Computed values

Crystal, Space group, Method, ħω_p [eV], rms band velocity at the Fermi level [×10⁵ m/s], Resistivity–mean free path product (ρλ) [×10⁻¹⁶ Ω m²], Lowest Drude plasma frequency [eV], Plasma frequency along the direction where it is highest [eV], ρλ product along the best axis [×10⁻¹⁶ Ω m²]
YPd2Ge, No. 62, r2SCAN, 2.34, 3.41, 32.9, 1.91, 2.80, 23.7
Ba4O3, No. 166, r2SCAN+rVV10, 2.39, 3.72, 33.6, 1.59, 2.70, 27.1